According to r2SCAN meta-GGA, ZnPt2PdMg2Sc2 in P-4m2 has a density of states at the Fermi level of 0.49 per eV per atom.
At the r2SCAN+rVV10 level, Bi2AgSc in P4/nmm shows a density of states at the Fermi level of 0.30 per eV per atom.
At the r2SCAN meta-GGA level, Au2AgBa2 in C2/m shows a density of states at the Fermi level of 0.50 per eV per atom.
At the r2SCAN meta-GGA level, Ag5Te4 in P-1 shows a density of states at the Fermi level of 0.30 per eV per atom.